Calculations on Ti replacing Ta in Sr2TaN3 [C2/c] with r²SCAN with HSE06 band edges yield a ZPL of the conduction-band-to-defect transition (initial charge state 0) of 2.76 eV, a Franck–Condon shift for electron capture at charge 0 of 0.46 eV, an average phonon energy ⟨ħω⟩ for electron trapping at a defect of charge 0 of 53 meV, a Huang–Rhys factor S (lower bound, electron capture, q = 0) of 8.6, a classical activation energy for non-radiative electron capture by a centre of charge 0 of 2.87 eV and a PL band maximum ħω_max for radiative capture of a CBM electron in charge state 0 of 2.30 eV.

With r²SCAN with HSE06 band edges, we obtain for Si replacing Al in Ag2AlBSe4 [I-4] a ZPL for capture of a valence-band hole (initial charge state -1) of 1.48 eV, a reorganization energy for hole capture by the q = -1 defect of 0.56 eV, a peak emission energy Eem for hole capture at charge -1 (if radiative) of 0.92 eV and a photoluminescence linewidth at room temperature for recombination of a valence-band hole with the defect in charge state -1 of 0.41 eV.

With r²SCAN with HSE06 band edges, we obtain for H in an interstitial position in 2H-YCuO2 a ZPL for capture of a valence-band hole (initial charge state -1) of 2.20 eV, a reorganization energy for hole capture by the q = -1 defect of 0.53 eV, an average phonon energy for hole capture in charge state -1 of 58 meV, a lower limit on the Huang–Rhys factor for hole capture by a center of charge -1 of 9.1, a classical hole capture barrier (q = -1) of 1.33 eV and a peak emission energy Eem for hole capture at charge -1 (if radiative) of 1.67 eV.

With r²SCAN with HSE06 band edges, we obtain for a Ta-on-Na antisite in NaTa3O8 [Ibam] (remark: further charges may be stable) a ZPL for capture of a valence-band hole (initial charge state +3) of 3.50 eV, a reorganization energy for hole capture by the q = +3 defect of 1.08 eV, an average phonon energy for hole capture in charge state +3 of 63 meV, a lower limit on the Huang–Rhys factor for hole capture by a center of charge +3 of 17.0, a classical hole capture barrier (q = +3) of 1.37 eV and a peak emission energy Eem for hole capture at charge +3 (if radiative) of 2.43 eV.

Calculations on Co replacing Al in sillimanite (Al2SiO5) [Pnma] (position 4a, x/a = 0, y/b = 0, z/c = 0) with r²SCAN with HSE06 band edges yield a ZPL of the conduction-band-to-defect transition (initial charge state +1) of 5.83 eV, a Franck–Condon shift for electron capture at charge +1 of 0.83 eV, an average phonon energy ⟨ħω⟩ for electron trapping at a defect of charge +1 of 96 meV, a Huang–Rhys factor S (lower bound, electron capture, q = +1) of 8.6, a classical activation energy for non-radiative electron capture by a centre of charge +1 of 7.51 eV and a PL band maximum ħω_max for radiative capture of a CBM electron in charge state +1 of 5.00 eV.

Calculations on F replacing Se in Mg2OSe [Pmmn] with r²SCAN with HSE06 band edges yield a ZPL for capture of a valence-band hole (initial charge state 0) of 3.00 eV, a reorganization energy for hole capture by the q = 0 defect of 1.15 eV, a peak emission energy Eem for hole capture at charge 0 (if radiative) of 1.86 eV and a photoluminescence linewidth at room temperature for recombination of a valence-band hole with the defect in charge state 0 of 0.62 eV.

With r²SCAN with HSE06 band edges, we obtain for Cr replacing Zn in ZnGa2SiAs4 [I-42m] a ZPL for capture of a valence-band hole (initial charge state -1) of 1.08 eV, a reorganization energy for hole capture by the q = -1 defect of 0.12 eV, an average phonon energy for hole capture in charge state -1 of 23 meV, a lower limit on the Huang–Rhys factor for hole capture by a center of charge -1 of 5.2, a classical hole capture barrier (q = -1) of 1.94 eV and a peak emission energy Eem for hole capture at charge -1 (if radiative) of 0.96 eV.

Calculations on a Br-on-O antisite in NdMoO4Br [P-1] (2i Wyckoff site with reduced coordinates (0.19, 0.43, 0.7)) with r²SCAN with HSE06 band edges (remark: further charges may be stable) yield a ZPL for capture of a valence-band hole (initial charge state 0) of 1.65 eV, a reorganization energy for hole capture by the q = 0 defect of 0.88 eV, an average phonon energy for hole capture in charge state 0 of 66 meV, a classical hole capture barrier (q = 0) of 0.17 eV, a peak emission energy Eem for hole capture at charge 0 (if radiative) of 0.78 eV and a photoluminescence linewidth at room temperature for recombination of a valence-band hole with the defect in charge state 0 of 0.61 eV.

With r²SCAN with HSE06 band edges, we obtain for a Fe-site vacancy in FeSi4As4 [P1] a ZPL for capture of a valence-band hole (initial charge state -1) of 1.30 eV, a reorganization energy for hole capture by the q = -1 defect of 0.14 eV, an average phonon energy for hole capture in charge state -1 of 27 meV, a lower limit on the Huang–Rhys factor for hole capture by a center of charge -1 of 5.0, a classical hole capture barrier (q = -1) of 2.48 eV and a peak emission energy Eem for hole capture at charge -1 (if radiative) of 1.16 eV.

Calculations on O vacancy in BaSbO2Cl [Cmcm] with r²SCAN with HSE06 band edges (remark: further charges may be stable) yield a ZPL of the conduction-band-to-defect transition (initial charge state +2) of 2.41 eV, a Franck–Condon shift for electron capture at charge +2 of 1.33 eV, an average phonon energy ⟨ħω⟩ for electron trapping at a defect of charge +2 of 22 meV, a Huang–Rhys factor S (lower bound, electron capture, q = +2) of 59.9, a classical activation energy for non-radiative electron capture by a centre of charge +2 of 0.22 eV and a PL band maximum ħω_max for radiative capture of a CBM electron in charge state +2 of 1.08 eV.

Calculations on Te vacancy in Mg2CdTe3 [Cc] (site 4a at 0.37 0.09 0.12) with r²SCAN+rVV10 with HSE06 band edges (remark: further charges may be stable) yield a ZPL for capture of a valence-band hole (initial charge state +1) of 1.63 eV, a reorganization energy for hole capture by the q = +1 defect of 1.25 eV, an average phonon energy for hole capture in charge state +1 of 9 meV, a lower limit on the Huang–Rhys factor for hole capture by a center of charge +1 of 131.8 and a classical hole capture barrier (q = +1) of 0.03 eV.

With r²SCAN with HSE06 band edges, we obtain for a Sr-site vacancy in BaSr2GaO4F [I4/mcm] (remark: further charges may be stable) a ZPL of the conduction-band-to-defect transition (initial charge state -1) of 4.12 eV, a Franck–Condon shift for electron capture at charge -1 of 1.32 eV, an average phonon energy ⟨ħω⟩ for electron trapping at a defect of charge -1 of 49 meV, a Huang–Rhys factor S (lower bound, electron capture, q = -1) of 26.7, a classical activation energy for non-radiative electron capture by a centre of charge -1 of 1.49 eV and a PL band maximum ħω_max for radiative capture of a CBM electron in charge state -1 of 2.80 eV.

Calculations on Li on Zn's site in ZnAl2Se4 [I-4] with r²SCAN with HSE06 band edges (remark: further charges may be stable) yield a ZPL of the conduction-band-to-defect transition (initial charge state 0) of 2.54 eV, a Franck–Condon shift for electron capture at charge 0 of 0.57 eV, an average phonon energy ⟨ħω⟩ for electron trapping at a defect of charge 0 of 30 meV, a Huang–Rhys factor S (lower bound, electron capture, q = 0) of 18.9, a classical activation energy for non-radiative electron capture by a centre of charge 0 of 1.71 eV and a PL band maximum ħω_max for radiative capture of a CBM electron in charge state 0 of 1.97 eV.

With r²SCAN with HSE06 band edges, we obtain for Fe replacing Nd in matlockite-type neodymium oxychloride a ZPL for capture of a valence-band hole (initial charge state -1) of 3.12 eV, a reorganization energy for hole capture by the q = -1 defect of 1.24 eV, an average phonon energy for hole capture in charge state -1 of 56 meV, a lower limit on the Huang–Rhys factor for hole capture by a center of charge -1 of 22.1 and a peak emission energy Eem for hole capture at charge -1 (if radiative) of 1.88 eV.

Calculations on a B-site vacancy in Ba2Mg(BO3)2 [R-3m] with r²SCAN with HSE06 band edges (remark: further charges may be stable) yield a ZPL of the conduction-band-to-defect transition (initial charge state -2) of 3.91 eV, a Franck–Condon shift for electron capture at charge -2 of 1.00 eV, an average phonon energy ⟨ħω⟩ for electron trapping at a defect of charge -2 of 49 meV, a Huang–Rhys factor S (lower bound, electron capture, q = -2) of 20.2, a classical activation energy for non-radiative electron capture by a centre of charge -2 of 2.13 eV and a PL band maximum ħω_max for radiative capture of a CBM electron in charge state -2 of 2.91 eV.

With r²SCAN with HSE06 band edges, we obtain for Pt replacing In in indium gallium zinc oxide [R3m] (remark: further charges may be stable) a ZPL for capture of a valence-band hole (initial charge state 0) of 2.64 eV, a reorganization energy for hole capture by the q = 0 defect of 1.27 eV, an average phonon energy for hole capture in charge state 0 of 48 meV, a lower limit on the Huang–Rhys factor for hole capture by a center of charge 0 of 26.2, a classical hole capture barrier (q = 0) of 0.37 eV and a peak emission energy Eem for hole capture at charge 0 (if radiative) of 1.38 eV.

With r²SCAN with HSE06 band edges, we obtain for a Si-site vacancy in burpalite (Na2CaZrSi2O7F2) (at (0.35, 0.62, 0.83) on a 4e lattice site) (remark: further charges may be stable) a ZPL of the conduction-band-to-defect transition (initial charge state -3) of 3.44 eV, a Franck–Condon shift for electron capture at charge -3 of 1.50 eV, an average phonon energy ⟨ħω⟩ for electron trapping at a defect of charge -3 of 69 meV, a Huang–Rhys factor S (lower bound, electron capture, q = -3) of 21.8, a classical activation energy for non-radiative electron capture by a centre of charge -3 of 0.62 eV and a PL band maximum ħω_max for radiative capture of a CBM electron in charge state -3 of 1.94 eV.

Calculations on a Te-on-Sb antisite in LaSb3Te6 [P21/m] (at (0.95, 0.25, 0.69) on a 2e lattice site) with r²SCAN+rVV10 with HSE06 band edges yield a ZPL for capture of a valence-band hole (initial charge state 0) of 0.46 eV, a reorganization energy for hole capture by the q = 0 defect of 0.20 eV, an average phonon energy for hole capture in charge state 0 of 10 meV, a lower limit on the Huang–Rhys factor for hole capture by a center of charge 0 of 20.9, a classical hole capture barrier (q = 0) of 0.08 eV and a peak emission energy Eem for hole capture at charge 0 (if radiative) of 0.26 eV.

Calculations on a Nb-site vacancy in NbRuSb half-Heusler with r²SCAN with HSE06 band edges yield a ZPL for capture of a valence-band hole (initial charge state -2) of 0.70 eV, a reorganization energy for hole capture by the q = -2 defect of 0.19 eV, an average phonon energy for hole capture in charge state -2 of 18 meV, a lower limit on the Huang–Rhys factor for hole capture by a center of charge -2 of 10.9, a classical hole capture barrier (q = -2) of 0.34 eV and a peak emission energy Eem for hole capture at charge -2 (if radiative) of 0.51 eV.

With r²SCAN with HSE06 band edges, we obtain for Dy on Ba's site in BaTa2O6 [P-31m] a ZPL for capture of a valence-band hole (initial charge state 0) of 4.38 eV, a reorganization energy for hole capture by the q = 0 defect of 1.37 eV, an average phonon energy for hole capture in charge state 0 of 57 meV, a classical hole capture barrier (q = 0) of 1.65 eV, a peak emission energy Eem for hole capture at charge 0 (if radiative) of 3.01 eV and a photoluminescence linewidth at room temperature for recombination of a valence-band hole with the defect in charge state 0 of 0.74 eV.

With r²SCAN+rVV10 with HSE06 band edges, we obtain for a Te-site vacancy in ordered Cd0.5Zn0.5Te [Cm] (position 2a, x/a = 0.44, y/b = 0, z/c = 0.79) a ZPL of the conduction-band-to-defect transition (initial charge state +2) of 0.95 eV and a classical activation energy for non-radiative electron capture by a centre of charge +2 of 0.00 eV.

With r²SCAN with HSE06 band edges, we obtain for a Zr-on-Ba antisite in barium hexafluorozirconate [Cmme] a ZPL for capture of a valence-band hole (initial charge state +1) of 6.46 eV, a reorganization energy for hole capture by the q = +1 defect of 1.74 eV, an average phonon energy for hole capture in charge state +1 of 55 meV, a lower limit on the Huang–Rhys factor for hole capture by a center of charge +1 of 31.7, a classical hole capture barrier (q = +1) of 3.21 eV and a peak emission energy Eem for hole capture at charge +1 (if radiative) of 4.73 eV.

Calculations on a Sn-on-Se antisite in Zr3Sn2Se8 [C2/m] (4i Wyckoff site with reduced coordinates (0.11, 0, 0.4)) with r²SCAN+rVV10 with HSE06 band edges (remark: further charges may be stable) yield a ZPL for capture of a valence-band hole (initial charge state 0) of 0.47 eV, a reorganization energy for hole capture by the q = 0 defect of 0.32 eV, an average phonon energy for hole capture in charge state 0 of 16 meV, a lower limit on the Huang–Rhys factor for hole capture by a center of charge 0 of 20.3 and a classical hole capture barrier (q = 0) of 0.02 eV.

Calculations on Zr replacing Pr in BaPr2Sc2O7 [P42/mnm] with r²SCAN with HSE06 band edges yield a ZPL for capture of a valence-band hole (initial charge state 0) of 4.78 eV, a reorganization energy for hole capture by the q = 0 defect of 1.16 eV, an average phonon energy for hole capture in charge state 0 of 58 meV, a lower limit on the Huang–Rhys factor for hole capture by a center of charge 0 of 20.0, a classical hole capture barrier (q = 0) of 2.84 eV and a peak emission energy Eem for hole capture at charge 0 (if radiative) of 3.62 eV.